Calculated properties

AgLa2As (Cmcm) by r²SCAN+rVV10 => NN La–As separation 2.95 angstrom, NN La–Ag separation 3.09 angstrom